Simulation summary

Within r²SCAN, Hf3CO2 [I4/mmm] (remark: doubtful: two programs disagree under PBEsol) is found to have a Drude plasma energy (mean over directions) of 6.559 eV, a Drude plasma energy (along c) of 3.889 eV, a resistivity times mean free path, ρλ (mean over directions) of 9.461 10⁻¹⁶ Ω m², a resistivity times mean free path, ρλ (in the basal plane) of 7.563 10⁻¹⁶ Ω m² and a resistivity times mean free path, ρλ (along c) of 19.00 10⁻¹⁶ Ω m².